| formula | symmetry | functional | remark | magnetic moment per formula unit [μB] |
|---|---|---|---|---|
| chalcopyrite AlAgSe2 | - | r2SCAN+rVV10 | - | 0.00 |
| tetragonal CoMoTi2 | P4/mmm, No. 123 | rev-vdW-DF2 | - | 0.29 |
| PbCu16Si7O24 | Pm | B3LYP | - | 0.00 |
| half-Heusler FeVSb | - | r²SCAN | - | 0.00 |
| MnGa4 | Im-3m | vdW-DF2 | - | 0.00 |
| tetragonal Fe2SrBaO4 | I-42m, No. 121 | r2SCAN+U+rVV10 | - | 0.00 |
| Mo3Cr3C4 | Amm2 | PBE | - | 0.00 |
| tetragonal WBO4 | I41/a, No. 88 | r²SCAN | - | 0.00 |
| monoclinic Sb2SeS2 | C2, No. 5 | r2SCAN+rVV10 | - | 0.00 |
| rhombohedral BaMg2As2O8 | R-3, No. 148 | r²SCAN | - | 0.00 |
| trigonal FeMnN | P31m, No. 157 | LDA | the magnetic order is undecided | 1.49 |
| kononovite (NaMgSO4F) | - | HSE06 | - | 0.00 |
| YNiPt2 | Cmcm | r²SCAN | - | 0.00 |
| triclinic V2FeO6 | P-1, No. 2 | r2SCAN+U | - | 0.00 |
| monoclinic MgCu2SiSeS3 | Cm, No. 8 | HSEsol | - | 0.00 |
| BaLa2Fe2O7 | I4/mmm | r2SCAN+rVV10 | - | 0.00 |